Calculated properties

Task: estimate the r²SCAN result for F2 Mo3 O7 in Cmcm.
Answer: lowest plasma energy E$_p$ over electric-field directions 1.21 eV, second-highest principal plasma energy divided by the highest 0.86, solar absorptance of a flat surface 51 %, daylight transmittance at a film thickness of 200 nm 4 %, −Re(ε)/Im(ε) at a wavelength of 555 nm 0.00 and reflectance R at λ = 555 nm 22 %

Q: What does r²SCAN give for NdTa2O6 in Pmma?
A: The lowest plasma energy E$_p$ over electric-field directions is 2.15 eV, the second-highest principal plasma energy divided by the highest is 0.86, the solar absorptance of a flat surface is 69 %, the daylight transmittance at a film thickness of 10 nm is 93 %, the −Re(ε)/Im(ε) at a wavelength of 633 nm is 0.00 and the reflectance R at λ = 633 nm is 10 %.

Q: What does r²SCAN give for the yttrium hafnium nitride YHfN$_2$ in Fd$\bar{3}$m?
A: The lowest plasma energy E$_p$ over electric-field directions is 5.75 eV, the second-highest principal plasma energy divided by the highest is 1, the solar absorptance of a flat surface is 26 %, the daylight transmittance at a film thickness of 10 nm is 89 %, the −Re(ε)/Im(ε) at a wavelength of 633 nm is 5.57 and the reflectance R at λ = 633 nm is 88 %.